Experimental results

Q: What Sommerfeld coefficient has been measured for Pb (normal state)?
A: 3.14 mJ/(mol K²).

Q: What Sommerfeld coefficient has been measured for Zn (hexagonal)?
A: 0.63 mJ/(mol K²).

Q: What Sommerfeld coefficient has been measured for CeRhIn5 (tetragonal, normal state)?
A: 420 mJ/(mol K²).

Task: give the experimental result for Pt (low temperature).
Answer: Sommerfeld coefficient 6.69 mJ/(mol K²)

Q: What Sommerfeld coefficient has been measured for YbPtSb (F-43m, half-Heusler MgAgAs type, C/T extrapolated to 0 K, below antiferromagnetic transition)?
A: 9000 mJ/(mol K²).

Q: What Sommerfeld coefficient has been measured for UCd11 (Pm-3m, BaHg11 type)?
A: 840 mJ/(mol K²).

Q: What Sommerfeld coefficient has been measured for Na (bcc)?
A: 1.4 mJ/(mol K²).

Q: What Sommerfeld coefficient has been measured for Nb0.75Mo0.25?
A: 4.52 mJ/(mol K²).

Task: give the experimental result for Ni (10 to 26 K).
Answer: Sommerfeld coefficient 7.6 mJ/(mol K²)

Task: give the experimental result for Zr0.55Al0.10Ni0.05Cu0.30 (amorphous, rapidly quenched ribbon, includes glassy linear term).
Answer: Sommerfeld coefficient 3.84 mJ/(mol K²)

Q: What Sommerfeld coefficient has been measured for Nb (normal state, critically selected value)?
A: 7.8 mJ/(mol K²).

Task: give the experimental result for CeAl3 (approximate, heavy fermion, low temperature).
Answer: Sommerfeld coefficient 1600 mJ/(mol K²)

Task: give the experimental result for TaC0.95.
Answer: Sommerfeld coefficient 2.87 mJ/(mol K²)

Q: What Sommerfeld coefficient has been measured for U?
A: 10 mJ/(mol K²).

Q: What Sommerfeld coefficient has been measured for Pb?
A: 2.99 mJ/(mol K²).

Task: give the experimental result for Nb0.04Ti0.96 (arc-melted and quenched).
Answer: Sommerfeld coefficient 4.3 mJ/(mol K²)